First-principles data

Within DFT (r2SCAN), tetragonal La<sub>2</sub>GeMoO<sub>8</sub> (No. 82) is found to have an electron Frohlich coupling of 5.79, a hole Frohlich coupling of 6.41 and a mean longitudinal polar phonon of 56 meV.
tetragonal Al<sub>6</sub>ZnTi (No. 123) was studied in DFT (r2SCAN), where its field gradient Vzz (Ti) equals 0.51 ×10²¹ V/m², its field gradient's asymmetry (Ti) equals 0.00, its quadrupole coupling size (Ti) equals 3.05 MHz, its highest NQR line (Ti) equals 0.653 MHz, its field gradient Vzz (Zn) equals -2.05 ×10²¹ V/m² and its field gradient's asymmetry (Zn) equals 0.00.
Within DFT-PBEsol, hexagonal RuInAs (No. 189) (remark: without LO-TO splitting) is found to have a top optical phonon of 225 cm-1.
Within optB88-vdW, rhombohedral BiCa<sub>2</sub>Cl (No. 166) is found to have a bulk modulus of 28 GPa.
tetragonal Au<sub>3</sub>Pd<sub>4</sub>Sb (No. 139) was studied in hybrid DFT (HSE06), where its theoretical band gap with spin-orbit coupling equals 0.00 eV.
Within r2SCAN+rVV10, orthorhombic HgC<sub>10</sub>N<sub>2</sub>H<sub>8</sub>Br<sub>2</sub> (No. 65) is found to have a theoretical band gap of 1.84 eV.
monoclinic Pb<sub>3</sub>HgS<sub>2</sub>Te<sub>2</sub> (No. 8) was studied in hybrid DFT (HSE06), where its hole mass (harmonic mean over directions) equals 0.746 m_e.
Within DFT (r2SCAN), tetragonal Cu<sub>2</sub>Mg<sub>6</sub>Sr (No. 123) is found to have an energy of formation of -0.03 eV/atom.
rhombohedral Rh<sub>3</sub>S<sub>8</sub> (No. 148) was studied in HSEsol, where its density of states within about 0.4 eV of the Fermi level equals 0.259 states/eV per atom.
orthorhombic InV<sub>3</sub> (No. 65) was studied in HSE12s (remark: without LO-TO splitting), where its top optical phonon equals 292 cm-1.
Na2H2SSe (Pm) was studied in optB88-vdW, where its energy of formation equals -0.79 eV/atom.
trigonal La<sub>2</sub>RbPS<sub>2</sub> (No. 164) was studied in r2SCAN+rVV10, where its net moment equals 0.00 μB/atom.